DFT results

compound & symmetry & method & result \\
\hline
pseudowollastonite-type SrGeO3 & No. 15 & r2SCAN & mean phonon frequency (Sr) 132 cm-1; mean phonon frequency (Ge) 296 cm-1; mean phonon frequency (O) 433 cm-1 \\
Sr2Sb2O7 & Imma & r2SCAN & mean phonon frequency (Sr) 140 cm-1; mean phonon frequency (Sb) 241 cm-1; mean phonon frequency (O) 439 cm-1 \\
monoclinic AgZnInSe3 & No. 8 & r2SCAN+rVV10 & mean phonon frequency (Ag) 76 cm-1; mean phonon frequency (Zn) 141 cm-1; mean phonon frequency (In) 124 cm-1; mean phonon frequency (Se) 152 cm-1 \\
monoclinic Al4GeO8 & No. 12 & r2SCAN & mean phonon frequency (Al) 453 cm-1; mean phonon frequency (Ge) 289 cm-1; mean phonon frequency (O) 531 cm-1 \\
rhombohedral Ba4PdO6 & No. 167 & r2SCAN & mean phonon frequency (Ba) 105 cm-1; mean phonon frequency (Pd) 233 cm-1; mean phonon frequency (O) 339 cm-1 \\
orthorhombic BaCu2Se2 & - & r2SCAN & mean phonon frequency (Ba) 90 cm-1; mean phonon frequency (Cu) 101 cm-1; mean phonon frequency (Se) 140 cm-1 \\
monoclinic SmZrF7 & No. 4 & r2SCAN & mean phonon frequency (Sm) 153 cm-1; mean phonon frequency (Zr) 249 cm-1; mean phonon frequency (F) 273 cm-1 \\
NP-LaPtSn & - & r2SCAN & mean phonon frequency (La) 97 cm-1; mean phonon frequency (Pt) 77 cm-1; mean phonon frequency (Sn) 126 cm-1 \\
monoclinic Ta2PdSe2S4 & No. 12 & r2SCAN+rVV10 & mean phonon frequency (Pd) 146 cm-1; mean phonon frequency (Ta) 142 cm-1; mean phonon frequency (Se) 168 cm-1; mean phonon frequency (S) 286 cm-1 \\
monoclinic Co(O2)F2 & No. 13 & r2SCAN+U+rVV10 & mean phonon frequency (Co) 214 cm-1; mean phonon frequency (O) 332 cm-1; mean phonon frequency (F) 313 cm-1 \\
cubic LaRhSi & No. 198 & r2SCAN & mean phonon frequency (La) 87 cm-1; mean phonon frequency (Rh) 136 cm-1; mean phonon frequency (Si) 297 cm-1 \\
tetragonal MgZrPd2Bi2 & No. 122 & r2SCAN & mean phonon frequency (Mg) 186 cm-1; mean phonon frequency (Zr) 157 cm-1; mean phonon frequency (Pd) 131 cm-1; mean phonon frequency (Bi) 97 cm-1 \\
X1-Er2SiO5 & - & r2SCAN & mean phonon frequency (Er) 139 cm-1; mean phonon frequency (Si) 596 cm-1; mean phonon frequency (O) 476 cm-1 \\
monoclinic NH4Ni(HCO2)Cl2 & No. 15 & r2SCAN+U+rVV10 & mean phonon frequency (N) 617 cm-1; mean phonon frequency (H) 1704 cm-1; mean phonon frequency (Ni) 187 cm-1; mean phonon frequency (C) 916 cm-1; mean phonon frequency (O) 498 cm-1; mean phonon frequency (Cl) 175 cm-1 \\
LuBiO3 & R3c & r2SCAN & mean phonon frequency (Lu) 137 cm-1; mean phonon frequency (Bi) 102 cm-1; mean phonon frequency (O) 371 cm-1 \\
tetragonal AgCrTeF2 & No. 123 & r2SCAN & mean phonon frequency 193 cm-1; Debye temperature of the mean phonon frequency 370 K; widest phonon gap 84 cm-1; zero point energy 35.9 meV/atom; isochoric specific heat at 298 K 0.348 J/(g K) \\
hexagonal Y3AlVS7 & No. 173 & r2SCAN & mean phonon frequency (Y) 135 cm-1; mean phonon frequency (Al) 343 cm-1; mean phonon frequency (V) 213 cm-1; mean phonon frequency (S) 247 cm-1 \\
orthorhombic Gd2GeB2O8 & No. 60 & r2SCAN & mean phonon frequency (Gd) 134 cm-1; mean phonon frequency (Ge) 309 cm-1; mean phonon frequency (B) 827 cm-1; mean phonon frequency (O) 515 cm-1 \\
tetragonal FeCo3 & No. 123 & r2SCAN & mean phonon frequency (Fe) 236 cm-1; mean phonon frequency (Co) 213 cm-1 \\
hexagonal Ti2Sn & No. 194 & r2SCAN & mean phonon frequency (Ti) 207 cm-1; mean phonon frequency (Sn) 142 cm-1 \\
Ba5Ru2O9Cl2 & P63/mmc & r2SCAN & mean phonon frequency (Ba) 99 cm-1; mean phonon frequency (Ru) 260 cm-1; mean phonon frequency (O) 379 cm-1; mean phonon frequency (Cl) 108 cm-1 \\
monoclinic Ca2HoTaO6 & No. 14 & r2SCAN & mean phonon frequency (Ca) 208 cm-1; mean phonon frequency (Ho) 145 cm-1; mean phonon frequency (Ta) 177 cm-1; mean phonon frequency (O) 410 cm-1 \\
AlN & Fm-3m & r2SCAN & mean phonon frequency (Al) 400 cm-1; mean phonon frequency (N) 600 cm-1 \\
Cd2SeS & P3m1 & r2SCAN+rVV10 & mean phonon frequency (Cd) 99 cm-1; mean phonon frequency (Se) 152 cm-1; mean phonon frequency (S) 242 cm-1 \\